Computed values

Calculations on VRbSbI6 (P312, #149) with r2SCAN+U+rVV10 yield an electrons per atom (filled shells, Sb 5p) of 2.4, an electrons per atom (filled shells, I 5p) of 5.4 and a band centre from the valence band top (filled shells, I 5p) of -2.09 eV.